Task: estimate the r2SCAN+rVV10 result for La5CoBi2 [Pbam].
Answer: energy above hull 0.0 meV/atom, cohesive energy 4.62 eV/atom, states at Fermi level 0.69 per eV per atom, unenhanced Sommerfeld coefficient 12.96 mJ/(mol K²), density 7.70 g/cm³ and formation energy with spin-orbit coupling -0.706 eV/atom

Task: estimate the PBEsol, quasi-harmonic to first order, at constant pressure, with the electrons' part, if any result for NbBO4 [I41/amd].
Answer: heat capacity at constant pressure at 300 K by PBEsol 91.2 J/(mol K)

Task: estimate the r2SCAN result for NiFeLaAs2 [#119].
Answer: energy above hull 46 meV/atom, cohesive energy 4.61 eV/atom, states at Fermi level 0.55 per eV per atom, unenhanced Sommerfeld coefficient 6.45 mJ/(mol K²) and density 7.36 g/cm³

When La2PdO4 (I4/mmm) is measured, the density is 7.177 g/cm³ (powder, X-ray).
Task: estimate the r2SCAN result for T′-La2PdO4 [I4/mmm].
Answer: energy above hull 43 meV/atom, cohesive energy 6.15 eV/atom, states at Fermi level 0.39 per eV per atom, unenhanced Sommerfeld coefficient 6.37 mJ/(mol K²) and density 7.16 g/cm³

Task: estimate the r2SCAN result for V3Mo2Rh [P4/mmm].
Answer: energy above hull 41 meV/atom, cohesive energy 5.34 eV/atom, states at Fermi level 0.71 per eV per atom, unenhanced Sommerfeld coefficient 10.02 mJ/(mol K²) and density 8.80 g/cm³

Q: What does r2SCAN give for Sm2O2S [#164]?
A: The isochoric heat capacity (50 K) is 20.5 J/(mol K), the isochoric heat capacity (100 K) is 53.0 J/(mol K), the isochoric heat capacity (200 K) is 91.0 J/(mol K), the isochoric heat capacity (298 K) is 106.5 J/(mol K), the isochoric heat capacity (600 K) is 119.5 J/(mol K) and the isochoric heat capacity (1000 K) is 123.0 J/(mol K).

Task: estimate the PBEsol+DMFT result for Nb2TaHfC2 [#156].
Answer: electronic heat capacity coefficient γ 9.888 mJ/(mol K²)

Q: What does r2SCAN give for AlGa3Co8Mn4 [#166]?
A: The energy above hull is 0.0 meV/atom, the cohesive energy is 4.19 eV/atom, the states at Fermi level is 0.37 per eV per atom, the unenhanced Sommerfeld coefficient is 14.1 mJ/(mol K²) and the density is 8.27 g/cm³.

Task: estimate the r2SCAN result for Au3AgBa2Ge4 [#115].
Answer: energy above hull 21 meV/atom, cohesive energy 3.76 eV/atom, states at Fermi level 0.40 per eV per atom, unenhanced Sommerfeld coefficient 9.5 mJ/(mol K²), density 9.21 g/cm³ and formation energy with spin-orbit coupling -0.497 eV/atom

Q: What does a learned potential, harmonic, at constant volume, without any electrons' part, on a structure that the potential relaxed and DFT didn't give for Mg28CdZn2SnO32 [I4/mmm]?
A: The harmonic heat capacity at 298 K by a learned potential is 1216 J/(mol K).

Q: What does PBEsol give for Ba2SSe [#166]?
A: The lowest optical phonon at the zone centre (negative if imaginary) is 73.77 cm⁻¹, the mean linear thermal expansion coefficient at 300 K is 13.04 10⁻⁶/K, the mean Grüneisen parameter at 300 K is 1.405, the heat capacity at constant pressure at 300 K is 98.68 J/(mol K) and the entropy at 298.15 K is 170.24 J/(mol K).

Q: What does r2SCAN give for Y3MgRhPt2Zn2 [Amm2]?
A: The energy above hull is 8 meV/atom, the cohesive energy is 4.69 eV/atom, the states at Fermi level is 0.51 per eV per atom, the unenhanced Sommerfeld coefficient is 10.71 mJ/(mol K²), the density is 8.51 g/cm³ and the formation energy with spin-orbit coupling is -0.915 eV/atom.

Task: estimate the r2SCAN result for Ti2CrNi9 [P4/mmm].
Answer: energy above hull 28 meV/atom, cohesive energy 4.84 eV/atom, states at Fermi level 0.72 per eV per atom, unenhanced Sommerfeld coefficient 20.3 mJ/(mol K²) and density 8.30 g/cm³

Task: estimate the r2SCAN result for Mn2Pt9Zn [P4/mmm].
Answer: energy above hull 0.0 meV/atom, cohesive energy 5.39 eV/atom, states at Fermi level 0.77 per eV per atom, unenhanced Sommerfeld coefficient 21.7 mJ/(mol K²), density 17.96 g/cm³ and formation energy with spin-orbit coupling -0.446 eV/atom

Task: estimate the r2SCAN+DMFT at 600 K with a fixed double counting result for NiMn5Si6 [#143] (double counting: fixed, bands: r2scan, kelvin: 600).
Answer: magnetic ions' share of the states at the poorer edge of the gap by DMFT, taken as 0 if there is no gap or a wide band sets it 0.00 % and electronic heat capacity coefficient by DMFT 56 mJ/(mol K²)

Q: What does r2SCAN give for Sc5ZrAu6 [Immm]?
A: The energy above hull is 25 meV/atom, the cohesive energy is 4.66 eV/atom, the states at Fermi level is 0.67 per eV per atom, the unenhanced Sommerfeld coefficient is 19.1 mJ/(mol K²), the density is 10.68 g/cm³ and the formation energy with spin-orbit coupling is -0.828 eV/atom.

Q: What does PBEsol+DMFT give for InNi3C [#221]?
A: The electronic heat capacity coefficient γ is 5.990 mJ/(mol K²).

Q: What does r2SCAN give for Fe8V4Y [#139]?
A: The energy above hull is 79 meV/atom, the cohesive energy is 4.66 eV/atom, the states at Fermi level is 0.54 per eV per atom, the unenhanced Sommerfeld coefficient is 16.4 mJ/(mol K²) and the density is 6.97 g/cm³.

Q: What does r2SCAN+rVV10 give for amorphous O75W25 (remark: a learned potential made the glass; the cells have voids)?
A: The vibrational entropy at 300 K is 2.60 k_B per atom and the zero-point energy is 75.7 meV/atom.

Task: estimate the r2SCAN+rVV10 result for Tl4Cu3Br10 [I4/mmm].
Answer: energy above hull 18 meV/atom, cohesive energy 2.81 eV/atom, states at Fermi level 0.37 per eV per atom, unenhanced Sommerfeld coefficient 14.6 mJ/(mol K²), density 6.50 g/cm³ and formation energy with spin-orbit coupling -0.611 eV/atom

Task: estimate the r2SCAN result for ZrRu6Ga5 [Cmmm].
Answer: energy above hull 0.0 meV/atom, cohesive energy 5.25 eV/atom, states at Fermi level 0.78 per eV per atom, unenhanced Sommerfeld coefficient 22.1 mJ/(mol K²) and density 10.26 g/cm³

Q: What does r2SCAN give for GaCo2Sr2C [#71]?
A: The energy above hull is 93 meV/atom, the cohesive energy is 4.04 eV/atom, the states at Fermi level is 0.39 per eV per atom, the unenhanced Sommerfeld coefficient is 5.46 mJ/(mol K²) and the density is 5.20 g/cm³.

Q: What does PBEsol+DMFT give for V2Se [#129] (at the lattice parameters of Ta2Se)?
A: The electronic heat capacity coefficient γ is 6.015 mJ/(mol K²).

Task: estimate the r2SCAN result for La2Ir2Al [Immm].
Answer: energy above hull 33 meV/atom, cohesive energy 5.99 eV/atom, states at Fermi level 0.61 per eV per atom, unenhanced Sommerfeld coefficient 7.20 mJ/(mol K²), density 10.23 g/cm³ and formation energy with spin-orbit coupling -0.831 eV/atom